DFT results

When trirutile NiSb$_2$O$_6$(100) (9.3-Å-thick slab) is calculated with r2SCAN meta-GGA, the surface ionization potential (IP) is 7.48 eV. When a sheet of ZnPS3 in P-1 (1 layer) is calculated with rVV10, the surface ionization potential (IP) is 6.51 eV. We ran HSE06 hybrid DFT on the (10$\bar{1}$) facet of phase Egg (AlSiO$_4$H) (top layer O, then H, from the bulk band edges) and found that its surface ionization potential (IP) is 8.86 eV. When orthorhombic FeB$_2$(110) in Pnma (top layer B, then FeB, from the bulk band edges) is calculated with HSE06 hybrid DFT, the surface ionization potential (IP) is 5.09 eV. We ran r2SCAN meta-GGA on the (010) surface of Al2BAs3 in Imm2 (22.8 Å film) and found that its surface ionization potential (IP) is 4.84 eV. We ran r2SCAN+U on the (111) surface of Cs2KFeF6 in Fm-3m (ending in half a plane of K over Cs, from the bulk band edges) and found that its surface ionization potential (IP) is 5.36 eV. When CuAu-I ordered In$_{0.5}$Ga$_{0.5}$As(112) (top layer As, then InGa, from the bulk band edges) is calculated with HSE06 hybrid DFT, the surface ionization potential (IP) is 5.16 eV. We ran HSE06 hybrid DFT on hexagonal Ba(ClO$_4$)$_2$·3H$_2$O(0001) in P6$_3$/m (top layer O, then 3 O, from the bulk band edges) and found that its surface ionization potential (IP) is 9.08 eV. We ran HSE06 hybrid DFT on tetragonal Pb$_2$CsCl$_5$(001) (top layer a half layer of Cs, then 2 Cl, from the bulk band edges) and found that its surface ionization potential (IP) is 5.93 eV. We ran HSE06 hybrid DFT on the (105) surface of Ag3InAl2Se6 in I-4 (ending in Ag over AgSe, from the bulk band edges) and found that its surface ionization potential (IP) is 6.20 eV. When tetragonal In$_2$SbBi(110) in I$\bar{4}$2d (4.7-Å-thick slab) is calculated with HSE06 hybrid DFT, the surface ionization potential (IP) is 4.90 eV. We ran r2SCAN meta-GGA on the (01-11) surface of Sr3HfTi2O9 in P-3m1 (ending in HfTi2O6 over Sr3O3, from the bulk band edges) and found that its surface ionization potential (IP) is 6.13 eV. We ran r2SCAN meta-GGA on gamma0-ZnLi$_2$SiO$_4$(010) (top layer LiZnO$_2$, then SiO, from the bulk band edges) and found that its surface ionization potential (IP) is 6.77 eV. When monoclinic GaInNAs(010) in Cm (7.4-Å-thick slab) is calculated with r2SCAN meta-GGA, the surface ionization potential (IP) is 4.69 eV. We ran GGA-PBEsol on the (001) surface of GaMoO4F in P4/nmm (8.0 Å film) and found that its surface ionization potential (IP) is 8.01 eV. When tetragonal AlInAg$_2$Te$_4$(101) in I$\bar{4}$ (top layer Ag, then Te, from the bulk band edges) is calculated with r2SCAN+rVV10, the surface ionization potential (IP) is 5.24 eV.